Simulation summary

## SnSiC2 [P-4m2]
MACE-MPA-0 (machine-learned potential) results
unit cell volume (4 atoms): 53.16 Å³